cubic intermetallic PtAg<sub>3</sub> (Pm-3m), uniaxial [001] strain of +2%, laterally clamped | MACE-MPA-0 (machine-learned potential) | strain energy per atom: 2.966 meV/atom | tension-positive uniaxial stress: 2.705 GPa
rhombohedral CdHg<sub>2</sub>S<sub>2</sub>Se (R3m), biaxially strained by -0.75% in the (0001) plane | PET-OMAD-S (machine-learned potential) | strain energy per atom: 0.802 meV/atom | avg. in-plane stress (+ = tension): -0.654 GPa
W, [110] axis strained uniaxially by +1.5% | GFN1-xTB (tight binding) | strain energy per atom: 4.349 meV/atom | tension-positive uniaxial stress: 5.178 GPa
tetragonal BaMgAsBr (P4/nmm), +2% (110) biaxial strain, out-of-plane dimension fixed | PET-OMAD-S (machine-learned potential) | strain energy per atom: 5.110 meV/atom | avg. in-plane stress (+ = tension): 1.360 GPa